DFT results

rhombohedral Co₂FeGeO₆ (R3, No. 146), T = 300 K
functional: r²SCAN+U
median mean free path (MFP) of heat-conducting phonons: 77 nm
median speed of heat-carrying phonons: 3.9 km s⁻¹
median relaxation time of heat-carrying phonons: 15 ps

monoclinic Sr₂MnWO₆ (P2₁/c, No. 14), T = 600 K
functional: r²SCAN+U
median mean free path (MFP) of heat-conducting phonons: 9.7 nm
median speed of heat-carrying phonons: 2.8 km s⁻¹
median relaxation time of heat-carrying phonons: 3.7 ps

orthorhombic CdBeSe₂ (Pna2₁, No. 33), T = 300 K
functional: r²SCAN
median mean free path (MFP) of heat-conducting phonons: 250 nm
median speed of heat-carrying phonons: 2.1 km s⁻¹
median relaxation time of heat-carrying phonons: 93 ps

monoclinic Y₂MoO₆, T = 300 K
functional: r²SCAN
median mean free path (MFP) of heat-conducting phonons: 20 nm
median speed of heat-carrying phonons: 2.9 km s⁻¹
median relaxation time of heat-carrying phonons: 5.7 ps